With r2SCAN meta-GGA, we obtain for α′-Ag3In in Pm-3m a density of states within about 0.4 eV of the Fermi energy of 0.286 states/eV per atom.

With GGA-PBEsol, we obtain for a substitutional Si impurity at the As site (SiAs) in tetragonal Ni7GaAs2 in No. 139 (1 in 10) a density of states within about 0.4 eV of the Fermi energy of 0.578 states/eV per atom.

With MS-B86bl, we obtain for monoclinic Sn4Se3S2 in No. 8 a density of states within about 0.4 eV of the Fermi energy of 0.402 states/eV per atom.

Calculations on tetragonal Nb2WAl in No. 123 with DFT-LDA yield a density of states within about 0.4 eV of the Fermi energy of 0.759 states/eV per atom.

With r2SCAN meta-GGA, we obtain for a neutral missing Ni atom (VNi) in hexagonal Fe2CoNi in No. 187 (36-atom cell) a density of states within about 0.4 eV of the Fermi energy of 0.913 states/eV per atom, a spin polarisation near the Fermi level of -70.02 %, a net magnetic moment of the simulation cell (spin only) of 70.36 Bohr magnetons and a max. atomic spin moment ms of 2.849 Bohr magnetons.

With r2SCAN+rVV10, we obtain for tetragonal SrPt2Sb2 in No. 129 a density of states within about 0.4 eV of the Fermi energy of 0.463 states/eV per atom.

Calculations on Co2PdPt in P4/mmm with r2SCAN meta-GGA yield a density of states within about 0.4 eV of the Fermi energy of 0.815 states/eV per atom, a spin polarisation near the Fermi level of -66.81 %, a highest Γ-point phonon frequency of the simulation cell of 251.6 cm-1 and a max. atomic spin moment ms of 2.215 Bohr magnetons.

With HSE06+D3(BJ), we obtain for trigonal Hf4S2Se5Te in No. 156 a density of states within about 0.4 eV of the Fermi energy of 0.130 states/eV per atom.

With r2SCAN meta-GGA, we obtain for trigonal AlBNSb in No. 156 a density of states within about 0.4 eV of the Fermi energy of 0.225 states/eV per atom.

Calculations on monoclinic Pt10FeNi in No. 10 with GGA-PBEsol (remark: not the ground state) yield a density of states within about 0.4 eV of the Fermi energy of 1.073 states/eV per atom, a spin polarisation near the Fermi level of -7.49 % and a max. atomic spin moment ms of 3.257 Bohr magnetons.

With GGA-PBEsol, we obtain for triclinic ZrTeSe in No. 1 (P1 order with 54% unlike pairs) a density of states within about 0.4 eV of the Fermi energy of 0.355 states/eV per atom and a ΔE relative to the Cm configuration of 21.96 meV per atom.

With rev-vdW-DF2, we obtain for a substitutional Pb impurity at the Ti site (PbTi) in tetragonal Ti2Te in No. 139 (1 in 18) a density of states within about 0.4 eV of the Fermi energy of 0.975 states/eV per atom.

With optB88-vdW, we obtain for a neutral Br-on-Cl antisite in a sheet of AgBrCl (36-atom cell) a density of states within about 0.4 eV of the Fermi energy of 0.786 states/eV per atom.

With HSE06 hybrid DFT, we obtain for orthorhombic Mg4La4BiSb3O2 in No. 38 a density of states within about 0.4 eV of the Fermi energy of 0.370 states/eV per atom.

Calculations on tetragonal Pd3Ni3GeSi5 in No. 99 (-2.4% uniaxial strain along [110]) with MGGAC yield a density of states within about 0.4 eV of the Fermi energy of 0.280 states/eV per atom.

Calculations on monoclinic Ba3Cu6SiGe2 in No. 12 (+2.25% biaxial strain in the (001) plane) with optB88-vdW yield a density of states within about 0.4 eV of the Fermi energy of 0.409 states/eV per atom.

With HSE06 hybrid DFT, we obtain for a substitutional vanadium impurity at the Ru site in cubic NbRu2Al in No. 225 (1 in 16) a density of states within about 0.4 eV of the Fermi energy of 0.025 states/eV per atom, a spin polarisation near the Fermi level of -3.99 %, a net magnetic moment of the simulation cell (spin only) of 2.998 Bohr magnetons and a max. atomic spin moment ms of 2.323 Bohr magnetons.

Calculations on tetragonal CoCu8 in No. 139 with r2SCAN meta-GGA yield a density of states within about 0.4 eV of the Fermi energy of 0.336 states/eV per atom, a spin polarisation near the Fermi level of -16.68 % and a max. atomic spin moment ms of 1.799 Bohr magnetons.

With WC, we obtain for cubic V3Fe in No. 223 a density of states within about 0.4 eV of the Fermi energy of 0.868 states/eV per atom.

Calculations on Fe substituting for Bi in Sr3BiO6 in R-3 (1 in 4) with GGA-PBEsol yield a density of states within about 0.4 eV of the Fermi energy of 0.761 states/eV per atom, a spin polarisation near the Fermi level of -31.70 %, a net magnetic moment of the simulation cell (spin only) of 6.806 Bohr magnetons and a max. atomic spin moment ms of 2.178 Bohr magnetons.

Calculations on a substitutional Si impurity at the Ga site (SiGa) (next to 4 N) in monoclinic Ga3AlN3As in No. 8 (8.33% Si) with r2SCAN meta-GGA yield a density of states within about 0.4 eV of the Fermi energy of 0.082 states/eV per atom.

Calculations on a substitutional P impurity at the Te site (PTe) (site 1 of 3) in monoclinic Sn5Te6 in No. 12 (1 in 18) with r2SCAN+rVV10 yield a density of states within about 0.4 eV of the Fermi energy of 0.490 states/eV per atom.

Calculations on Hf3Zr6Ti3Fe2Se4 in P31m with r2SCAN meta-GGA yield a density of states within about 0.4 eV of the Fermi energy of 0.722 states/eV per atom.

With GGA-PBEsol, we obtain for orthorhombic ordered Ta0.75Nb0.25Pt3 in No. 42 a density of states within about 0.4 eV of the Fermi energy of 0.551 states/eV per atom and a mixing enthalpy with respect to Pmmn TaPt3 and Pmmn NbPt3 of -0.206 meV per atom.

With DFT-LDA, we obtain for Ti8NiZn3 in P4/mmm a density of states within about 0.4 eV of the Fermi energy of 0.937 states/eV per atom.

Calculations on a substitutional O impurity at the F site (OF) (site 1 of 2) in tetragonal Fr2KCdF6 in No. 87 (1 in 18) with HISS (remark: doubtful: the average over energy may be far from the value at the Fermi level itself, and can even change the other way) yield a density of states within about 0.4 eV of the Fermi energy of 0.491 states/eV per atom.

Calculations on tetragonal Ta2V2GeSi in No. 99 with mBEEF yield a density of states within about 0.4 eV of the Fermi energy of 0.528 states/eV per atom.

With GGA-PBEsol, we obtain for orthorhombic Co3Cu in No. 59 a density of states within about 0.4 eV of the Fermi energy of 1.009 states/eV per atom, a spin polarisation near the Fermi level of -66.76 %, a GH of 94.85 GPa, a Young's modulus (Voigt–Reuss–Hill average) of 249.0 GPa, a highest Γ-point phonon frequency of the simulation cell of 296.8 cm-1 and a max. atomic spin moment ms of 1.677 Bohr magnetons.

With r2SCAN meta-GGA, we obtain for V2Ga3Si in Fdd2 a density of states within about 0.4 eV of the Fermi energy of 0.612 states/eV per atom.

With DFT-LDA, we obtain for MgMn2O4 in Fd-3m (on the lattice of MgNi2O4) a density of states within about 0.4 eV of the Fermi energy of 0.602 states/eV per atom, a spin polarisation near the Fermi level of -78.43 % and a max. atomic spin moment ms of 1.933 Bohr magnetons.

Calculations on tetragonal Ru2Rh9Pt in No. 123 with GGA-PBEsol yield a density of states within about 0.4 eV of the Fermi energy of 1.213 states/eV per atom.

With HSE06 hybrid DFT, we obtain for monoclinic Li4CaPbP2H2 in No. 12 (2 + 2 superlattice) a density of states within about 0.4 eV of the Fermi energy of 0.060 states/eV per atom.